Simulation summary

[r2SCAN meta-GGA] Hf3CoTe (P21/m): ħω_p = 2.24 eV, rms electron group velocity at E_F = 2.19 ×10⁵ m/s, product of resistivity and mean free path = 23.9 ×10⁻¹⁶ Ω m², smallest principal plasma frequency = 1.89 eV, largest principal value of ω_p = 2.44 eV, product of bulk resistivity and mean free path (ρ_0λ) along the optimal axis = 20.6 ×10⁻¹⁶ Ω m²
[r²SCAN+rVV10] KSnAsTe3 (P21/m): occupation n_4s per As atom = 2.0, occupied As 4s band center relative to the valence band maximum = -10.94 eV, occupation n_4p per As atom = 2.9, occupied As 4p band center relative to the valence band maximum = -4.63 eV, occupation n_5s per Te atom = 1.8, occupied Te 5s band center relative to the valence band maximum = -11.31 eV